Mn2PdNiSb2 in R3m, No. 160 by DFT-PBEsol → cell volume (hexagonal axes) 319.5 Å³, number of formula units Z 3
GaAlSe3 in R-3 by DFT (LDA) → volume of the unit cell (hexagonal axes, Z = 6) 617.2 Å³
GaScO3 in R3c by PET-MAD-S 1.6 (machine-learned potential) → volume of the unit cell (hexagonal axes, Z = 6) 319.5 Å³, volume per atom 10.65 Å³
Ga2AlAsTe3 in Cm, No. 8 by r²SCAN+rVV10 → cell volume V 397.6 Å³, number of formula units Z 2
FeRh5Pt4 in P4/mmm, No. 123 by DFT-r2SCAN → cell volume (Z = 1) 142.2 Å³, volume per atom 14.22 Å³
Ba2ScTaO6 in P4/mmm by DFT (LDA) → cell volume V (10 atoms) 134.3 Å³
LuZnGaO4 in P2/m, No. 10 by DFT-r2SCAN → conventional cell volume (Z = 4) 341.6 Å³
CdCrSeTe in R3m, No. 160 by PET-OMat-S (machine-learned potential) → conventional cell volume (hexagonal axes) 356.5 Å³, number of formula units Z 3, volume per atom 29.71 Å³
PbZn4S4Se in R3m, No. 160 by DFT-PBEsol → cell volume (hexagonal axes, Z = 3) 666.5 Å³, volume per atom 22.22 Å³
BaS2O6 in R3, No. 146 by optPBE-vdW → unit cell volume (hexagonal axes, 27 atoms) 525.7 Å³
In3Te2S2 in C2/m by HISS → unit-cell volume (Z = 2) 367.5 Å³
RbTlCuAuI4 in C2, No. 5 by DFT-r2SCAN → conventional cell volume 638.2 Å³, number of atoms in the cell 16, volume per atom 39.89 Å³
HfZrTiGeO8 in Pmmm, No. 47 by MACE-MPA-0 (machine-learned potential) → volume of the conventional unit cell 139.4 Å³, number of atoms in the cell 12, volume per atom 11.61 Å³
Ba4Ti6HO13 in I4/mmm, No. 139 by DFT-r2SCAN → unit-cell volume 608.6 Å³, number of formula units Z 2, volume per atom 12.68 Å³
LaZn2GaAl in Imm2 by PET-OMat-S (machine-learned potential) → cell volume 200.4 Å³, number of atoms in the cell 10
C6H4CuN5 in P-1, No. 2 by r²SCAN+rVV10 → unit-cell volume 318.7 Å³, number of formula units Z 2
trihafnium tetranitride in I-43d, No. 220 by DFT-r2SCAN → volume of the conventional unit cell 427.6 Å³, number of formula units Z 4, volume per atom 15.27 Å³
TaPt2Se6 in C2/m, No. 12 by r²SCAN+D3(BJ) → cell volume (Z = 2) 398.6 Å³
SnSi3CGe3 in R3m, No. 160 by DFT-r2SCAN → unit cell volume (hexagonal axes) 469.8 Å³, number of atoms in the cell 24
FrMnBr3 in P6_3/mmc, No. 194 by DFT-HSE06 (remark: not the ground state) → conventional cell volume (10 atoms) 354.5 Å³, volume per atom 35.45 Å³
TaSbO5 in P2/m, No. 10 by AM05 → cell volume 197.7 Å³, number of formula units Z 2
rock-salt ZrN in Fm-3m by AM05 → volume of the conventional unit cell 94.15 Å³, number of formula units Z 4
MgAu2SiSe4 in I-42m by DFT-r2SCAN → cell volume V 395.6 Å³, number of atoms in the cell 16
BaPdP in P-6m2, No. 187 by r²SCAN-L → cell volume 73.57 Å³, number of atoms in the cell 3
LiCa2PSe in P4/mmm by SCAN+rVV10 → unit cell volume 129.9 Å³, number of formula units Z 1
KLi2As in R-3m, No. 166 by MS2 → unit cell volume (hexagonal axes) 281.4 Å³, number of atoms in the cell 12
Cu2SnS2Se in Imm2, No. 44 by DFT-PBEsol → unit cell volume 246.1 Å³, number of atoms in the cell 12
Nb3SbTe3 in P6_3/m, No. 176 by DFT-r2SCAN → volume of the conventional unit cell 364.7 Å³, number of atoms in the cell 14, volume per atom 26.05 Å³
Mg3CdPt4In4 in P-43m, No. 215 by DFT-r2SCAN → unit cell volume 254.7 Å³, number of formula units Z 1
CuPt-ordered InGaSb2 by DFT-PBEsol → unit cell volume (hexagonal axes) 379.2 Å³, number of formula units Z 3
Pt6Ga8Si in R-3, No. 148 by DFT-r2SCAN → unit cell volume (hexagonal axes, 45 atoms) 731.6 Å³
PbSnSeS in Pmn2_1, No. 31 by r²SCAN+rVV10 → unit cell volume (8 atoms) 213.0 Å³, volume per atom 26.62 Å³